Calculated properties

Crystal & Symmetry & System & Theory & Remark & Result \\
\hline
tetragonal Li$_4$Cu$_2$GaGe (lithium copper gallium germanide) & P-4m2 & - & r2SCAN & - & first-neighbor distance r(Cu–Ge) 2.55 Å; first-neighbor distance r(Li–Cu) 2.55 Å; NN Li–Li separation 2.56 Å; first-neighbor distance r(Li–Ga) 2.58 Å \\
orthorhombic CdZnSe$_2$ (cadmium zinc selenide) & Pmn2$_1$ & lithium substituting for cadmium, in the growth that favours it most & r²SCAN+rVV10 with HSE06 band edges & - & midgap formation energy 0.07 eV \\
rhombohedral Ca$_4$Zn$_3$Ge (calcium zinc germanide) & R-3m & - & r2SCAN & - & first-neighbor distance r(Ca–Zn) 3.07 Å; first-neighbor distance r(Ca–Ge) 3.10 Å \\
cubic Rb$_2$BiCuBr$_6$ (rubidium bismuth copper bromide) & Fm-3m & - & r²SCAN+rVV10 & - & 4p-projected electron count per Rb site in the occupied bands 6.0; centroid of the occupied Rb 4p PDOS (E$_{VBM}$ = 0) -11.28 eV; 6s-projected electron count per Bi site in the occupied bands 2.0; centroid of the occupied Bi 6s PDOS (E$_{VBM}$ = 0) -10.84 eV; 6p-projected electron count per Bi site in the occupied bands 2.1; 3d-projected electron count per Cu site in the occupied bands 9.8 \\
tetragonal ZnRu$_2$O$_6$ (zinc ruthenium oxide) & P4$_2$/mnm & - & r2SCAN & - & hull distance 0.0 meV atom⁻¹; cohesive energy per atom 4.65 eV/atom; mass per unit volume 6.31 g/cc \\
monoclinic Y$_4$C$_7$ (yttrium carbide) & P2$_1$/c & interstitial calcium & a hydrogen-like model (on r²SCAN's band mass) & a hydrogen-like estimate & donor CTL below the CB minimum 0.00 eV; trap depth of the deepest defect level, relative to the nearest band edge 0.01 eV \\
triclinic V$_2$O$_3$F$_3$ & P1 & - & r²SCAN+U & - & bulk modulus K 32 GPa \\
monoclinic La-Cu-Al compound La$_2$Cu$_2$Al & C2/c & - & r2SCAN & - & L* 83; a* -2; b* value 6; CIELAB chroma 6 \\
hexagonal Y-Mg-Pt-Au compound Y$_3$Mg$_3$PtAu$_2$ & P-62m & - & r2SCAN & - & bulk modulus K 81 GPa \\
tetragonal Ca-Pt-Al-Sn compound CaPt$_2$AlSn & P4/nmm & - & r2SCAN & - & zz component of the Ca electric-field-gradient tensor in its principal axis system 1.48 ×10²¹ V/m²; Ca quadrupolar asymmetry parameter η$_Q$ 0.00; absolute value of the nuclear quadrupole coupling constant of calcium 1.46 MHz; Ca NQR frequency ν$_{NQR}$ (highest line) 0.313 MHz; zz component of the Al electric-field-gradient tensor in its principal axis system -0.60 ×10²¹ V/m²; Al quadrupolar asymmetry parameter η$_Q$ 0.00 \\
orthorhombic Rb$_3$Sb$_2$Cl$_9$ & Pnma & - & r²SCAN+rVV10 & - & heat of formation -1.7 eV/atom \\
tetragonal PbTiO$_3$(100) on top of orthorhombic SrHfO$_3$(010) & - & - & r²SCAN+rVV10 & - & work of interfacial separation 3.07 J m⁻²; closest atomic contact across the interface 1.91 Å; interfacial dipole energy 2.01 eV \\
Y(CN2)F & P21/m & - & r2SCAN & - & bulk modulus K 94 GPa \\
Ti2RhIrAs2 & Pm & P on As's site, site 1b at 0.62 0.5 0.38, in the growth that favours it most & r²SCAN with HSE06 band edges & - & midgap formation energy 0.44 eV \\
tetragonal caesium tin chloride & I4/mcm & - & LDA & - & softest optical mode frequency at q = 0 (negative if unstable) -29.40 1/cm \\
rhombohedral CsSbTe$_2$ & R3m & - & PBEsol & - & polycrystalline shear modulus in the Voigt-Reuss-Hill approximation 14.51 GPa; E$_{VRH}$ 37.11 GPa; second-order elastic constant C$_{11}$ 43.02 GPa; second-order elastic constant C$_{12}$ 17.48 GPa; second-order elastic constant C$_{13}$ 20.12 GPa \\
trigonal Ir-Rh-Pd compound IrRhPd & P-3m1 & neutral rhodium vacancy defect, 54-atom cell & r2SCAN & - & electronic density of states near the Fermi level (within about 0.4 eV) 1.223 states/eV per atom \\
monoclinic NbSb$_2$(20-1) on top of cubic SrO(100) & - & - & r²SCAN+rVV10 & - & closest atomic contact across the interface 2.17 Å; interfacial dipole energy 2.46 eV \\
chalcopyrite MgSnSb$_2$ & - & interstitial hydrogen, in the growth that favours it most & r²SCAN+rVV10 with HSE06 band edges & further charges may be stable & E$_f$(q = +1, E$_F$ = E$_{VBM}$) 1.08 eV; E$_f$(q = -1, E$_F$ = E$_{VBM}$) 2.35 eV \\
La6SiP4 & Cmcm & - & r²SCAN+rVV10 & - & hull distance 3 meV atom⁻¹; cohesive energy per atom 5.52 eV/atom; mass per unit volume 5.11 g/cc \\
U2Co3Al & P63/mmc & - & r2SCAN & - & 6d-projected electron count per U site in the occupied bands 3.2; centroid of the occupied U 6d PDOS (E$_F$ = 0) -2.84 eV; 5f-projected electron count per U site in the occupied bands 2.9; centroid of the occupied U 5f PDOS (E$_F$ = 0) -1.12 eV; 3d-projected electron count per Co site in the occupied bands 7.8; centroid of the occupied Co 3d PDOS (E$_F$ = 0) -1.94 eV \\
A15 V$_3$Pd & - & - & vdW-DF3-opt2 & - & electronic density of states near the Fermi level (within about 0.4 eV) 1.357 states/eV per atom \\
monoclinic niobium(IV) oxide & C2/m & - & r2SCAN & - & Nb 4d PDOS at E$_F$ (states/eV/Nb atom) 0.37; O 2p PDOS at E$_F$ (states/eV/O atom) 0.026 \\
cubic SrCa$_3$O$_4$ (strontium calcium oxide) & Pm-3m & - & r²SCAN with HSE06 band edges & only lower bounds & p-type pinning level above the valence band edge -0.01 eV; n-type Fermi-level limit below the conduction band edge 0.06 eV \\
cubic AlP(110)/tetragonal CuGaSe$_2$(110) interface & - & - & r²SCAN+rVV10 & - & band offset VBM(AlP) − VBM(CuGaSe$_2$) -0.98 eV \\
trigonal Nb$_2$CSTe & P3m1 & sheet, 3 layers & SevenNet-l3i5+D3(BJ) (machine-learned potential) & - & cleavage energy E$_{cl}$ 0.7 J m⁻² \\
trigonal MgNiCoF$_6$ (magnesium nickel cobalt fluoride) & P-31c & - & r²SCAN+U & - & G-modulus 49.7 GPa; Young modulus 130 GPa; lateral contraction ratio ν 0.31; mass per unit volume 4.30 g/cc; B 109 GPa; elastic anisotropy (universal index) 0.46 \\
monoclinic CeSbBr$_6$ & C2/m & - & r²SCAN+rVV10 & - & magnitude of the Ce spin magnetic moment with spin-orbit coupling 1.00 μ_B; total spin moment M$_{spin}$ with spin–orbit coupling (SOC) 0.99 μB per formula unit \\
orthorhombic scandium orthotantalate & Pmn2$_1$ & (100)-oriented surface, 3.9 Å film & HSE06 & - & E$_{vac}$ − E$_{CBM}$ 2.3 eV \\
monoclinic La$_3$CTe & P2$_1$/m & - & r²SCAN+rVV10 & - & centroid of the occupied Te 5s PDOS (E$_F$ = 0) -11.72 eV; 5p-projected electron count per Te site in the occupied bands 4.4; centroid of the occupied Te 5p PDOS (E$_F$ = 0) -3.51 eV \\
monoclinic ScAuSb$_2$ (scandium gold antimonide) & Cm & - & r2SCAN & - & Sc 3d PDOS at E$_F$ (states/eV/Sc atom) 0.40; Au 5d PDOS at E$_F$ (states/eV/Au atom) 0.094; Sb 5s PDOS at E$_F$ (states/eV/Sb atom) 0.014; Sb 5p PDOS at E$_F$ (states/eV/Sb atom) 0.35 \\
tetragonal Mg-Ir-Pd compound Mg$_4$IrPd$_3$ & P4/mmm & - & r2SCAN & - & stiffness matrix element C$_{11}$ 145 GPa; stiffness matrix element C$_{12}$ 115 GPa; stiffness matrix element C$_{13}$ 85.9 GPa; stiffness matrix element C$_{33}$ 182 GPa; stiffness matrix element C$_{44}$ 67.2 GPa; stiffness matrix element C$_{66}$ 77.2 GPa \\